Calculated properties

PBE gives hexagonal CrNa2O2F (P63mc, #186) a volume of the unit cell of 132.4 Å³ and a number of atoms in the cell of 12.

r2SCAN+rVV10 predicts that cubic Bi5Se8 (F-43m, #216) has a volume of the unit cell of 1715 Å³ and a number of formula units Z of 4.

r²SCAN predicts that orthorhombic In2ScS4 (Imma, #74) has a volume of the unit cell of 654.3 Å³ and a number of formula units Z of 4.

r²SCAN predicts that Sc2MnIr (Fm-3m) has a volume of the unit cell of 285.0 Å³ and a number of atoms in the cell of 16.

rigid-ion Morse (force field) gives monoclinic SnSiO4 (P21, #4) (remark: doubtful: it relaxed to a cell whose proportions differ from the given one's by over 8%) a volume of the unit cell (12 atoms) of 174.1 Å³ and a volume per atom of 14.51 Å³.

TM predicts that hexagonal Cu2Pt3Sr (P6/mmm, #191) has a volume of the unit cell of 102.8 Å³ and a number of formula units Z of 1.

SevenNet-0 (machine-learned potential) predicts that tetragonal Ni6PtFe (P4/mmm, #123) has a volume of the unit cell of 92.35 Å³ and a number of formula units Z of 1.

r²SCAN predicts that triclinic Li2TeO4 (lithium tellurate) (P-1, #2) has a volume of the unit cell (Z = 2) of 151.2 Å³ and a volume per atom of 10.80 Å³.

PBEsol predicts that trigonal Pd2InCu3Ag3Co3 (P3m1, #156) has a volume of the unit cell (Z = 1) of 182.3 Å³ and a volume per atom of 15.19 Å³.

r²SCAN gives Sc2Hf2InGaN2 (P3m1) a volume of the unit cell of 129.8 Å³ and a number of formula units Z of 1.

r²SCAN predicts that tetragonal Pt2DyGe2 (I4/mmm, #139) has a volume of the unit cell (10 atoms) of 184.6 Å³ and a volume per atom of 18.46 Å³.

r²SCAN predicts that chalcopyrite magnesium silicon arsenide has a volume of the unit cell of 374.2 Å³ and a number of atoms in the cell of 16.

MACE-MPA-0 (machine-learned potential) gives tetragonal AlCdCuMn (P4mm, #99) a volume of the unit cell (Z = 1) of 59.89 Å³.

r²SCAN gives trigonal Zn3HgCd2Se6 (P3m1, #156) a volume of the unit cell of 309.4 Å³, a number of atoms in the cell of 12 and a volume per atom of 25.78 Å³.

r²SCAN predicts that trigonal LaAg2As2 (P-3m1, #164) has a volume of the unit cell of 116.7 Å³, a number of formula units Z of 1 and a volume per atom of 23.34 Å³.

HSE06 predicts that orthorhombic AuLiSe (Cmcm, #63) has a volume of the unit cell of 278.6 Å³, a number of formula units Z of 4 and a volume per atom of 23.22 Å³.

r²SCAN predicts that cubic MnAs (manganese monoarsenide) (Fm-3m, #225) has a volume of the unit cell of 142.7 Å³ and a number of formula units Z of 4.

PBEsol gives monoclinic Be2Na2AsP (C2/m, #12) a volume of the unit cell of 424.4 Å³ and a number of formula units Z of 4.

PET-OMat-S (machine-learned potential) gives C15 Laves phase V2Ta a volume of the unit cell of 363.2 Å³ and a number of atoms in the cell of 24.

r²SCAN predicts that trigonal PtPdSbI (P3m1, #156) has a volume of the unit cell of 92.26 Å³ and a number of formula units Z of 1.

MACE-MPA-0 (machine-learned potential) gives cubic MgBa3O4 (Pm-3m, #221) a volume of the unit cell of 157.8 Å³ and a number of formula units Z of 1.

r²SCAN predicts that orthorhombic CuRh2Pt (Cmmm, #65) has a volume of the unit cell (Z = 2) of 109.8 Å³.

r2SCAN+U gives Ni17O24 (P2/m) a volume of the unit cell (Z = 1) of 410.0 Å³.

r²SCAN predicts that Fe2Ga3Al5 (R-3m) has a volume of the unit cell (hexagonal axes) of 515.1 Å³ and a number of formula units Z of 3.

LDA gives SnCdO2 (P4/nmm) a volume of the unit cell (Z = 2) of 124.1 Å³.

r²SCAN predicts that ScNi4P2 (P42/mnm) has a volume of the unit cell of 168.3 Å³ and a number of formula units Z of 2.

rigid-ion Morse (force field) gives cubic GeSiO4 (F-43m, #216) a volume of the unit cell of 452.7 Å³ and a number of atoms in the cell of 24.

r²SCAN gives monoclinic InSc4YN6 (C2, #5) a volume of the unit cell of 291.5 Å³, a number of formula units Z of 2 and a volume per atom of 12.14 Å³.

HSE06 gives chalcopyrite silver indium disulfide a volume of the unit cell (16 atoms) of 397.0 Å³ and a volume per atom of 24.81 Å³.

SOGGA gives cubic RbCs2SbF6 (Fm-3m, #225) a volume of the unit cell of 898.0 Å³ and a number of formula units Z of 4.

r²SCAN gives tetragonal CuAuPd6 (P4/mmm, #123) a volume of the unit cell of 118.7 Å³ and a number of atoms in the cell of 8.

r2SCAN+rVV10 predicts that trigonal Hg6S3SeTe2 (P3m1, #156) has a volume of the unit cell of 348.5 Å³, a number of formula units Z of 1 and a volume per atom of 29.04 Å³.